DFT results

Crystal & Space group & Functional & Result \\
\hline
Na2GeMoN4 & I-4 & PET-OMat-S+D3(BJ) (machine-learned potential) & volume of the conventional unit cell (16 atoms) 224.6 Å³; volume per atom 14.03 Å³ \\
CaLaPd2As2 & C2/m & HSE06 hybrid DFT & volume of the conventional unit cell 262.0 Å³; number of atoms in the cell 12 \\
Pd2SiGeS8 & No. 2 & PET-OMAD-S+D3(BJ) (machine-learned potential) & volume of the conventional unit cell (12 atoms) 207.9 Å³ \\
B2 RhAl & No. 221 & PET-OMAD-S (machine-learned potential) & volume of the conventional unit cell (Z = 1) 26.19 Å³; volume per atom 13.10 Å³ \\
CdZnAsBr & No. 160 & PBE+D3(BJ) & volume of the conventional unit cell (hexagonal axes) 341.9 Å³; number of atoms in the cell 12 \\
Ru2IrCo & No. 156 & DFT (PBE) & volume of the conventional unit cell (Z = 3) 160.5 Å³; volume per atom 13.38 Å³ \\
Ag2MgSiS4 & No. 31 & r2SCAN meta-GGA & volume of the conventional unit cell 346.4 Å³; number of formula units Z 2 \\
MgHfIrTl & No. 216 & TM & volume of the conventional unit cell (16 atoms) 284.5 Å³; volume per atom 17.78 Å³ \\
BaYTe2 & No. 194 & r2SCAN meta-GGA & volume of the conventional unit cell (8 atoms) 282.4 Å³ \\
TiZr2Si2 & P4/mbm & BLYP & volume of the conventional unit cell (10 atoms) 184.3 Å³ \\
In4AlP3Sb2 & No. 44 & DFT-LDA & volume of the conventional unit cell 542.0 Å³; number of atoms in the cell 20 \\
LuP2O4Cl & P4/mmm & r2SCAN meta-GGA & volume of the conventional unit cell (8 atoms) 101.4 Å³ \\
BaSr2Zr3O9 & No. 164 & MACE-MPA-0 (machine-learned potential) & volume of the conventional unit cell 225.0 Å³; number of formula units Z 1 \\
In3SbAs2 & No. 156 & DFT (PBE) & volume of the conventional unit cell 191.3 Å³; number of atoms in the cell 6; volume per atom 31.88 Å³ \\
RbCoF3 & No. 221 & rev-vdW-DF2 & volume of the conventional unit cell (5 atoms) 70.20 Å³ \\
MgZn2Te3 & No. 119 & DFT (PBEsol) & volume of the conventional unit cell 356.5 Å³; number of formula units Z 2 \\